Q: What does HSE06 give for TlBiF6 (R-3m, no. 166)?
A: The theoretical band gap is 3.1 eV.

Q: What does HSE06 give for RaPaO3 (Pnma, no. 62)?
A: The theoretical smallest direct band-gap energy Eg,dir is 1.75 eV.

Q: What does r2SCAN give for Li3CaVN3 (R-3, no. 148)?
A: The Vzz at the Li nucleus is -0.162 ×10²¹ V/m², the Li-site field-gradient asymmetry parameter is 0.39, the magnitude of the Li quadrupole coupling constant is 0.156 MHz, the Li NQR frequency ν_NQR (highest line) is 0.080 MHz, the Vzz at the Ca nucleus is -1.45 ×10²¹ V/m² and the Ca-site field-gradient asymmetry parameter is 0.00.

Q: What does r2SCAN and r2SCAN+rVV10 give for YInSe2 (R3m, no. 160)?
A: The clamped-ion dielectric permittivity ε(∞) is 8.82, the ionic dielectric constant ε_ion is 26.0, the optical index n is 2.97, the birefringence is 0.273, the normal-incidence reflectance below the band gap is 0.246 and the electronic polarizability αe is 19.5 Å³ per formula unit.

Q: What does HISS+SOC give for AgGe (Cmcm) (remark: doubtful)?
A: The average band velocity magnitude at EF is 9.248 10⁵ m/s.

Q: What does MACE-MPA-0 (machine-learned potential) give for Sn5STe4 (R-3m, no. 166)?
A: The volume is 31 A^3/atom.

Q: What does r2SCAN give for the (100) facet of Sr3AlHO4 (I4/mcm, no. 140) (terminated by Sr over 2 O)?
A: The outward relaxation of surface Sr atoms relative to the slab center is 0.07 angstrom.

Task: estimate the r2SCAN result for KY(CO3)2 (C2/c).
Answer: hole effective mass at 12° from [101] 2.2 m₀, b-axis hole mass mh,b 2.7 m₀ and hole effective mass along [10−1] 13 m₀

Task: estimate the r2SCAN result for Ag3Se2 (P-421m, no. 113) (remark: metallic, and in good metals electrons carry most of the heat).
Answer: Pugh's ratio B/G 5.68, compressional wave velocity 3.26 km s⁻¹, shear wave velocity 1.23 km s⁻¹, average acoustic velocity 1.40 km s⁻¹, characteristic Debye temperature Θ 146 K and κ_min 0.39 W m⁻¹ K⁻¹

Task: estimate the r2SCAN result for LaNi3In2 (P-62m, no. 189).
Answer: La 5d partial density of states at the Fermi level per eV per La atom 0.85, La 4f partial density of states at the Fermi level per eV per La atom 0.082, Ni 3d partial density of states at the Fermi level per eV per Ni atom 0.85, In 5s partial density of states at the Fermi level per eV per In atom 0.062 and In 5p partial density of states at the Fermi level per eV per In atom 0.50

Q: What does HSE06 give for KLaHf2O6 (P4/mmm, no. 123)?
A: The theoretical lowest direct bandgap is 5.229 eV.

Task: estimate the r2SCAN with HSE06 band edges result for interstitial H in CaMg3(CO3)4 (R32).
Answer: (+/-) transition level above the valence band 3.68 eV and (+/-) transition level below the conduction band 3.35 eV

Q: What does r2SCAN+SOC give for RuRhPt6 (C2/m)?
A: The magnetocrystalline anisotropy constant is 0.98 MJ/m³, the MCA energy is 0.37 meV per magnetic atom, the magnetic anisotropy field HK is 8.7 T, the dimensionless magnetic hardness (κ) is 3.92, the upper limit of the energy product is 16 kJ/m³ and the spin magnetisation is 0.28 T.

Q: What does r2SCAN+rVV10 with HSE06 band edges give for the cubic zinc sulfide (110)/rhombohedral Bi2Te2Se (0001) heterojunction?
A: The barrier height for holes going from ZnS to Bi2Te2Se is -1.11 eV and the barrier height for electrons going from Bi2Te2Se to ZnS is 2.00 eV.

Q: What does revTPSS give for PbFeO(BO3) (Pnma)?
A: The spin magnetic moment of Fe is 3.61 Bohr magnetons.

Task: estimate the r2SCAN result for Cu2GaSe3 (Imm2, no. 44).
Answer: rigidity modulus 25.2 GPa, elastic modulus 67.6 GPa, Poisson's coefficient ν 0.34, density ρ 5.65 g/cm^3, bulk modulus 71.4 GPa and universal anisotropy index (5G_V/GR + KV/KR − 6) 0.97

Q: What does r2SCAN give for Sc4MgRhGa2 (R-3m, no. 166) (remark: metallic, and in good metals electrons carry most of the heat)?
A: The Pugh's ratio B/G is 2.08, the compressional wave velocity is 5.34 km s⁻¹, the shear wave velocity is 2.89 km s⁻¹, the average acoustic velocity is 3.23 km s⁻¹, the characteristic Debye temperature Θ is 360 K and the κ_min is 0.87 W m⁻¹ K⁻¹.

Task: estimate the HSE06 result for LiBaP (P4/nmm, no. 129).
Answer: theoretical smallest direct band-gap energy Eg,dir 0.84 eV, theoretical E_gap with SO coupling 0.78 eV, density ρ 3.97 g/cm^3 and formation energy ΔEcp relative to the most competing phases -40 meV/atom

Task: estimate the r2SCAN result for CaIr2O6 (P-31m, no. 162).
Answer: VB1–VB2 splitting in the spin channel of the VBM 0.00 eV

Task: estimate the r2SCAN result for the (10-11) surface of Ag2Cu3 (R-3m) (7.0 Å film).
Answer: E_surf 1.2 J m-2

Task: estimate the HSE06+SOC result for CB electrons in chalcopyrite ZnSnAs2.
Answer: maximum power factor divided by relaxation time at room temperature with a Seebeck coefficient magnitude of at least 100 μV/K 0.83 ×10¹⁰ W/(m K² s)

Q: What does r2SCAN+SOC give for CB electrons in In4AsP3 (P-43m, no. 215)?
A: The Seebeck coefficient (1e+18 cm⁻³ doping, 600 K) is -244 uV/K and the Seebeck coefficient (1e+19 cm⁻³ doping, 600 K) is -96 uV/K.

Q: What does r2SCAN give for LaMgZn2Ga2 (P-3m1, no. 164)?
A: The volume is 20 A^3/atom.

Q: What does vdW-DF-cx give for InCl3 (C2/m, no. 12)?
A: The ΔHf is -1.3 eV atom⁻¹.
As measured, it has a formation enthalpy of -128.4 kcal/mol, or -1.392 eV/atom (298 K).